DFT results

We ran PBE+D3(BJ) on AgCd (Pm-3m) and found that its volume of the conventional unit cell is 36.73 Å³ and its number of formula units Z is 1. When Sb2Se2Te (R-3m) is calculated with SevenNet-l3i5+D3(BJ) (machine-learned potential), the unit cell volume (hexagonal axes) is 414.3 Å³ and the number of formula units Z is 3. When Nb2Ru3 (R-3m) is calculated with PET-OMat-S (machine-learned potential), the volume of the unit cell (hexagonal axes, Z = 3) is 234.2 Å³. When MnHf2Cl6 (P-3m1) is calculated with r2SCAN+U, the unit cell volume (9 atoms) is 200.3 Å³. We ran HSE06 on AgCuB2S4 (I-4) and found that its volume of the conventional unit cell (Z = 2) is 243.2 Å³. When PdCuC (P63/mmc) is calculated with r2SCAN, the unit cell volume (Z = 4) is 149.5 Å³. When CuInSi (I4mm) is calculated with rev-vdW-DF2, the volume of the unit cell is 104.3 Å³ and the number of atoms in the cell is 6. When Co16Ru47Ge (Cm) is calculated with r2SCAN, the unit cell volume is 1636 Å³ and the number of atoms in the cell is 128. We ran CHGNet 0.3.0+D3(BJ) (machine-learned potential) on In3GaN4 (Pm) and found that its cell volume (8 atoms) is 116.1 Å³. We ran PBEsol on Lu2PtCoSb2 (R3m) and found that its cell volume V (hexagonal axes, 18 atoms) is 376.8 Å³ and its volume per atom is 20.93 Å³. We ran r2SCAN+U on GaCrMoO6 (P42nm) and found that its cell volume V (18 atoms) is 185.9 Å³ and its volume per atom is 10.33 Å³. We ran PBEsol on Ga2AlSbAs2 (I-4m2) and found that its volume of the conventional unit cell is 295.6 Å³ and its number of atoms in the cell is 12. We ran PET-OMAD-S (machine-learned potential) on Pb3GeSe4 (R-3m) and found that its unit cell volume (hexagonal axes, Z = 3) is 638.0 Å³. When Ti3Pb2S2 (R-3m) is calculated with PBEsol, the conventional cell volume (hexagonal axes, 21 atoms) is 420.8 Å³ and the volume per atom is 20.04 Å³. We ran rev-vdW-DF2 on Zr2Br3ClI4 (P1) and found that its cell volume (10 atoms) is 359.2 Å³ and its volume per atom is 35.92 Å³. We ran r2SCAN+rVV10 on GeSe (Pmn21) and found that its conventional cell volume is 92.03 Å³ and its number of atoms in the cell is 4.